Computed values

compound & symmetry & theory & result \\
\hline
double perovskite NbAlSr2O6 & - & DFT-r2SCAN & cell volume 472.0 Å³; number of atoms in the cell 40 \\
rhombohedral CsH & No. 160 & TPSS & unit-cell volume (hexagonal axes, 12 atoms) 389.2 Å³; volume per atom 32.43 Å³ \\
hexagonal InPO4 & No. 180 & DFT-HSE06 & unit cell volume 326.1 Å³; number of atoms in the cell 18; volume per atom 18.12 Å³ \\
hexagonal ReMoN & No. 186 & DFT-PBEsol & cell volume V (Z = 2) 68.88 Å³; volume per atom 11.48 Å³ \\
rhombohedral YLaTe3 & No. 160 & rev-vdW-DF2 & cell volume (hexagonal axes) 548.7 Å³; number of atoms in the cell 15 \\
cubic Sn2Cs2O3 & No. 199 & DFT-PBE & unit cell volume 768.9 Å³; number of formula units Z 4 \\
monoclinic Ti7Ge16OsO48 & No. 3 & DFT-HSE06 & unit-cell volume (72 atoms) 928.1 Å³ \\
tetragonal HfTe & No. 109 & DFT-r2SCAN & conventional cell volume 187.2 Å³; number of formula units Z 4 \\